Calculated properties

compound & symmetry & functional & result \\
\hline
Sc8FeAl2 & C2/m & DFT (r2SCAN) & conventional cell volume 471.2 Å³; number of atoms in the cell 22 \\
Nb3Rh3Co2 & Pbam & DFT-PBE & volume of the unit cell (Z = 2) 235.4 Å³ \\